Computed values

At the r²SCAN+rVV10 level, Li₂HgGeSe₄ [I4̄2m, #121] shows an E above hull of 0.0 meV atom⁻¹, an E_coh of 3.10 eV/atom, a D_calc of 5.18 g/cc and a ΔH_f (incl. SOC) of -0.748 eV/atom. As measured, Li2HgGeSe4 (orthorhombic, Pmn21) has a density of 5.119 g/cm³ (calculated from X-ray cell).
According to r²SCAN+rVV10, Bi4SnS7 [P21/m] has an E above hull of 26 meV atom⁻¹, an E_coh of 3.37 eV/atom, a D_calc of 6.42 g/cc and a ΔH_f (incl. SOC) of -0.339 eV/atom.